Compound  Space group  Functional  Result
NaCl-type AmP  -  r²SCAN  elastic stiffness C11 178 GPa; elastic stiffness C12 15.9 GPa; elastic stiffness C44 33.4 GPa
BaSrAu2  Amm2  r²SCAN  elastic stiffness C44 15.9 GPa; elastic stiffness C55 18.9 GPa; elastic stiffness C66 19.4 GPa
MgZnGe  Pnma  r²SCAN  elastic stiffness C11 129 GPa; elastic stiffness C12 27.8 GPa; elastic stiffness C13 44.4 GPa; elastic stiffness C22 140 GPa; elastic stiffness C23 52.0 GPa; elastic stiffness C33 130 GPa
InGeF$_{7}$  P2$_{1}$  r²SCAN  elastic stiffness C46 7.8 GPa